First-principles data

The (10-10) surface plane of magnesium nickel silicide Mg$_{2}$NiSi in P6$_{3}$/mmc (7.1 Å slab) was studied in GGA-PBEsol, where its calculated electronic band gap equals 0.00 eV.
Within EAM (force field), B19 TiPd in Pmma (remark: without LO-TO splitting) is found to have a highest optical phonon frequency at Γ of 259 cm^-1.
Within r²SCAN, the Mn-Cu compound MnCu$_{7}$ in Fm-3m is found to have a Mn 3d contribution to N(E$_{F}$) in states per eV per Mn atom of 0.40 and a Cu 3d contribution to N(E$_{F}$) in states per eV per Cu atom of 0.10.
Within r2SCAN+rVV10, the potassium sodium plutonium chloride K$_{2}$NaPuCl$_{6}$ in P2$_{1}$/c is found to have a volume per atom of 28.2 Å^3/atom.
WMoSi$_{2}$C$_{4}$ in P3m1 (ε_[0001] = -1%, uniaxial) was studied in HSE, where its volume per atom equals 11.3 Å^3/atom.
Within r²SCAN, the Ba-Pt-In-Sn compound BaPt$_{2}$InSn in P2$_{1}$/m is found to have an electric field gradient V$_{zz}$ at Ba of 3.37 ×10²¹ V/m², an asymmetry parameter of the electric field gradient at Ba of 0.67, an absolute value of the nuclear quadrupole coupling constant of barium of 19.3 MHz, a highest nuclear quadrupole resonance frequency of barium of 10.3 MHz, an electric field gradient V$_{zz}$ at In of 2.04 ×10²¹ V/m² and an asymmetry parameter of the electric field gradient at In of 0.34.
Within r²SCAN, PbIn2O5 in Cmcm is found to have an indium 5p occupation number per atom of 0.7, a VBM-referenced center of mass of the occupied In 5p partial DOS of -2.70 eV, an oxygen 2p occupation number per atom of 4.9 and a VBM-referenced center of mass of the occupied O 2p partial DOS of -1.92 eV.
Within HSE, the magnesium-vacancy pair (Mg$_{Zn}$–V$_{In}$) in indium gallium zinc oxide InGaZnO$_{4}$ in P2/m (ordered alloy) (remark: the host may rearrange around Mg_Zn–v_In(0); Mg_Zn–v_In can rearrange into a lower defect) is found to have a total magnetization for charge state q = 0 of 1 μB.
the Mn-Pd-Pt compound Mn$_{3}$Pd$_{3}$Pt$_{2}$ in Cmmm was studied in r²SCAN, where its ρλ along the worst axis equals 16.0 ×10⁻¹⁶ Ω m² and its transport spin polarization equals 16 %.
LiFeBO$_{3}$ in P1 was studied in r2SCAN+U, where its B–O nearest-neighbor distance equals 1.37 Å, its Li–O nearest-neighbor distance equals 1.94 Å and its Fe–O nearest-neighbor distance equals 2.01 Å.
Within r2SCAN with HSE06 band edges, a silicon interstitial (Si$_{i}$) in chalcopyrite BeSiP$_{2}$ (remark: further charges may be stable) is found to have an E(0/2+) - E$_{VBM}$ of 1.26 eV, an E$_{CBM}$ - E(0/2+) of 0.61 eV, an E(2−/0) - E$_{VBM}$ of 1.76 eV and an E$_{CBM}$ - E(2−/0) of 0.11 eV.
rock-salt AlN (biaxially strained by +1.2% in the (001) plane) was studied in r2SCANh, where its calculated electronic band gap equals 5.92 eV. When unstrained AlN (wurtzite, P63mc) is measured, the band gap is 6.28 eV (300 K).
Within r²SCAN, ZrNi2Ga on InGaAs2(001) is found to have an interface energy per unit area of 0.27 J/m^2.
the rubidium silver hafnium fluoride RbAgHfF$_{6}$ in P-31c was studied in r2SCAN shifted to the HSE06 gap, where its RI (long-wavelength limit) equals 1.43, its ion-clamped dielectric constant equals 2.06, its 589 nm refractive index equals 1.44, its long-wavelength Δn equals 0.015, its birefringence Δn at 589 nm equals 0.016 and its Abbe value equals 80.
Ta on In's site in Ba2InTaO6 in Fm-3m was studied in r2SCAN with HSE06 band edges (remark: further charges may be stable), where its E(1+/2+) - E$_{VBM}$ equals 4.69 eV, its E$_{CBM}$ - E(1+/2+) equals 1.19 eV, its E(0/1+) - E$_{VBM}$ equals 4.74 eV, its E$_{CBM}$ - E(0/1+) equals 1.14 eV, its E(1−/0) - E$_{VBM}$ equals 4.78 eV and its E$_{CBM}$ - E(1−/0) equals 1.10 eV.
Within HSE, Hf$_{2}$CN in P4/nmm is found to have a near-Fermi-level density of states (DOS, window half-width ≈ 0.4 eV) of 0.152 states/eV per atom.